* Pd$_4$Pt$_4$Sn [I4/mmm, No. 139]: r2SCAN reflectance at 450 nm 62 %, reflectance at 550 nm 66 %, reflectance at 633 nm 69 %, reflectance at 650 nm 69 %
* TbCoSi$_3$ [I4mm, No. 107]: r2SCAN reflectance at 450 nm 55 %, reflectance at 550 nm 55 %, reflectance at 633 nm 58 %, reflectance at 650 nm 58 %
* BaLa(BO$_3$)$_2$ [R-3, No. 148]: r2SCAN reflectance at 450 nm 5 %, reflectance at 550 nm 3 %, reflectance at 633 nm 4 %, reflectance at 650 nm 6 %
* body-centered cubic Al: r2SCAN reflectance at 450 nm 95 %, reflectance at 550 nm 95 %, reflectance at 633 nm 95 %, reflectance at 650 nm 95 %
* Ca$_2$Au$_3$In [Imm2, No. 44]: r2SCAN reflectance at 450 nm 49 %, reflectance at 550 nm 52 %, reflectance at 633 nm 56 %, reflectance at 650 nm 57 %
* Y$_2$Pd$_4$InGe$_3$ [P-4m2, No. 115]: r2SCAN reflectance at 450 nm 42 %, reflectance at 550 nm 47 %, reflectance at 633 nm 61 %, reflectance at 650 nm 62 %
* PdPt3Zn4 [I4/mmm]: r2SCAN reflectance at 450 nm 51 %, reflectance at 550 nm 57 %, reflectance at 633 nm 60 %, reflectance at 650 nm 61 %
* Ni$_5$ZnAl$_6$ [Cmmm, No. 65]: r2SCAN reflectance at 450 nm 55 %, reflectance at 550 nm 53 %, reflectance at 633 nm 47 %, reflectance at 650 nm 46 %
* Zr3Pd2Pt [P21/m]: r2SCAN reflectance at 450 nm 43 %, reflectance at 550 nm 51 %, reflectance at 633 nm 56 %, reflectance at 650 nm 56 %
* Sr$_2$Zn$_3$GaSn$_4$ [P-4m2, No. 115]: r2SCAN reflectance at 450 nm 58 %, reflectance at 550 nm 57 %, reflectance at 633 nm 56 %, reflectance at 650 nm 56 %
* Sc$_2$ZrSe [Cmcm, No. 63]: r2SCAN reflectance at 450 nm 47 %, reflectance at 550 nm 49 %, reflectance at 633 nm 49 %, reflectance at 650 nm 49 %
* Au$_3$In$_4$ [C2/m, No. 12]: r2SCAN reflectance at 450 nm 78 %, reflectance at 550 nm 74 %, reflectance at 633 nm 70 %, reflectance at 650 nm 70 %